Task: estimate the r²SCAN+rVV10 result for Y10Ga3Si3 (space group P-62m).
Answer: net magnetic moment per formula unit 0.3 μB

Task: estimate the r²SCAN result for Hf6Cr5Si7 (space group Pnma).
Answer: net moment 0.00 μB/formula unit